Calculated properties

Q: What does r²SCAN+U and HSE06 give for monoclinic BiCrO₃?
A: The highest polar longitudinal frequency is 677 cm-1.

Task: estimate the HSE06 hybrid DFT result for barium copper manganese chloride (BaCu₂MnCl₈) (C2/m, #12).
Answer: sizes of the largest moments within atomic spheres (Mn) 4.40 μB and sizes of the largest moments within atomic spheres (Cu) 0.66 μB

Q: What does PBE0 give for a Hf–Ta defect pair (Hf_Zr–Ta_Zr) in baddeleyite (ZrO₂)?
A: The transition level above valence band (+1/0) is 4.97 eV.

Task: estimate the r²SCAN with HSE06 band edges result for Mg on Y's site in Ba2YTaO6 (Fm-3m) (in the growth that favours it most) (remark: The perfect crystal gains by a distortion that a defect or a carrier set off in another calculation, so it is probably unstable at 0 K, and these numbers are for the undistorted form).
Answer: formation energy with Fermi level in mid gap -0.48 eV

Task: estimate the AMSET without the carriers' screening of phonons (r²SCAN's bands fitted to HSE06's, with spin-orbit coupling) result for Ag₂ZnSiTe₄ (I-4, #82) (temperature: 600, bands: hse06, carriers: electrons, doping: 19).
Answer: share of polar phonons in the pure crystal's scattering of electrons at 600 K 88 %, rate at which polar phonons scatter electrons in the pure crystal at 600 K 37.7 per ps and Seebeck coefficient with 10¹⁹ electrons per cm³ at 600 K by AMSET -206 μV/K

Task: estimate the r²SCAN+U result for bismuth tungsten oxide (BiWO₂) (R-3m, #166).
Answer: field gradient Vzz (Bi) 106 ×10²¹ V/m², field gradient's asymmetry (Bi) 0.01, quadrupole coupling size (Bi) 1085 MHz, highest NQR line (Bi) 181 MHz, field gradient Vzz (W) 21.8 ×10²¹ V/m² and field gradient's asymmetry (W) 0.09

Task: estimate the r2SCAN meta-GGA result for Hf₄CO (P2₁/c, #14).
Answer: states at the Fermi level per eV per atom of its element (Hf 5d) 0.39, states at the Fermi level per eV per atom of its element (C 2p) 0.10 and states at the Fermi level per eV per atom of its element (O 2p) 0.041

Task: estimate the r²SCAN with HSE06 band edges result for Ba on K's site in K3B6O10Br (R3m).
Answer: zero phonon line (hole capture at charge 0) 5.52 eV, relaxation energy (hole capture at charge 0) 2.22 eV, mean phonon energy (hole capture at charge 0) 99 meV, lower bound on the Huang Rhys factor (hole capture at charge 0) 22.5, classical barrier to nonradiative capture (hole capture at charge 0) 1.23 eV and emission peak if radiative (hole capture at charge 0) 3.30 eV

Q: What does GW (G0W0 from r²SCAN) give for hafnium zirconium titanium sulfide (Hf₂ZrTiS₈) (P3m1, #156)?
A: The calculated widest gap near the Fermi level is 1.504 eV and the calculated gap between filled and empty levels is 1.504 eV.

Task: estimate the HSE06 + SOC result for negative charge carriers (e⁻) in cubic La₂O₃.
Answer: Seebeck coefficient at 900 K (doping 1e+18 per cm³) -579 μV/K, Seebeck coefficient at 900 K (doping 1e+19 per cm³) -382 μV/K and Seebeck coefficient at 900 K (doping 1e+20 per cm³) -194 μV/K

Task: estimate the r2SCAN meta-GGA result for the Li-Pt compound LiPt (P-6m2, #187).
Answer: interband ε2 (0.5 eV) 26, interband ε2 (0.75 eV) 22, interband ε2 (1 eV) 15, interband ε2 (1.25 eV) 11, interband ε2 (1.5 eV) 9.2 and interband ε2 (2 eV) 6.3

Q: What does r2SCAN meta-GGA give for the Nb-Ti-V compound Nb₂Ti₃V₄ (P-3m1, #164)?
A: The bulk modulus is 151 GPa.

Q: What does r2SCAN meta-GGA give for the Ta-Co-Au compound Ta₂Co₂Au (P4/mbm, #127) (remark: The state that began with all its spins parallel has moments of quite other sizes, and lies 22 meV per spin above this order in r2SCAN, which is far less than in the model. So its spins don't follow the model, and none of these values can be relied on)?
A: The mean field temperature is 362 K.

Q: What does r2SCAN meta-GGA give for CuAl2-type FeGe₂?
A: The volume is 14.3 Å³/atom.

Task: estimate the r²SCAN+rVV10 result for BaLa2Se4 (I-42d) (at 600 K).
Answer: lattice thermal conductivity within one 100 nm grain (a) 0.75 W/(m K), lattice thermal conductivity within one 100 nm grain (b) 0.75 W/(m K) and lattice thermal conductivity within one 100 nm grain (c) 0.80 W/(m K)

Task: estimate the r2SCAN meta-GGA result for Cu2O(SeO3) (P21/c).
Answer: mean on site force constant (Cu) 207 N/m, mean on site force constant (Se) 517 N/m and mean on site force constant (O) 225 N/m

Task: estimate the r2SCAN meta-GGA result for yttrium cobalt germanide (YCoGe) (Pnma, #62).
Answer: mean on site force constant (Y) 126 N/m, mean on site force constant (Co) 99 N/m and mean on site force constant (Ge) 137 N/m

Task: estimate the vdW-DF result for tantalum phosphide (Ta₂P₃) (P-6m2, #187) (remark: without LO-TO splitting).
Answer: top optical phonon 489 cm-1

Q: What does r²SCAN+rVV10 give for cesium rubidium indium antimonide (Cs₂RbInSb₂) (Ibam, #72)?
A: The mean Bader basin volume (Cs) is 44.7 Å³, the mean Bader basin volume (Rb) is 29.9 Å³, the mean Bader basin volume (In) is 25.9 Å³ and the mean Bader basin volume (Sb) is 56.6 Å³.

Q: What does HSE06 hybrid DFT give for In₂TeS₄ (I4/m, #87)?
A: The calculated least direct gap is 2.63 eV.

Task: estimate the r²SCAN+rVV10 with HSE06 band edges result for Al on the Ga site in ordered Ga₀.₇₅Al₀.₂₅Sb (P-43m, #215) (in the growth that favours it most).
Answer: formation energy with Fermi level at valence band top (charge 0) 0.04 eV

Q: What does r2SCAN meta-GGA give for Sr2Ni5Sn4 (C2/m)?
A: The colour CIELAB (L*) is 74, the colour CIELAB (a*) is 3, the colour CIELAB (b*) is 10 and the colour CIELAB (C*) is 11.

Task: estimate the r2SCAN meta-GGA result for zirconium manganese boride (Zr₃MnB₇) (Cmcm, #63).
Answer: mean Bader charge (Zr) 1.63 e, mean Bader charge (Mn) 0.64 e and mean Bader charge (B) -0.79 e

Q: What does LDA+U give for uranium lanthanum oxide (ULa₂O₆) (P-3m1, #164)?
A: The volume is 13.9 Å³/atom.